BaZn2O3 (Immm), T/K = 300; r2SCAN meta-GGA; third-order anharmonic force in classically sampled thermal configurations as a percent of the harmonic force 21; 100 × τ_4ph⁻¹/τ_total⁻¹ for heat-carrying modes 8; coherence contribution to lattice thermal conductivity in percent 10
AgCuGe2Te4 (Fmm2); r²SCAN+rVV10; principal component of the electric field gradient at the silver site 1.86 ×10²¹ V/m²; Ag quadrupolar asymmetry parameter η_Q 0.88; principal component of the electric field gradient at the copper site 1.80 ×10²¹ V/m²; Cu quadrupolar asymmetry parameter η_Q 0.48; modulus of the copper nuclear quadrupole coupling e²Qq/h 9.56 MHz; maximum copper nuclear quadrupole resonance (NQR) frequency 4.96 MHz